Task: estimate the PBEsol result for Li6AsBi (P-6m2, No. 187).
Answer: lowest optical phonon at the zone centre (negative if imaginary) 62.06 cm⁻¹